Calculated properties

With r2SCAN+D3(BJ)-ATM, we obtain for the YCuOSe(100) surface (P4/nmm, tetragonal) (9.6 Å thick layer) a surface energy of 1.16 J/m².
Calculations on the calcium metaniobate(101) surface (Pnma, orthorhombic) with DFT-r2SCAN yield a surface energy of 0.96 J/m².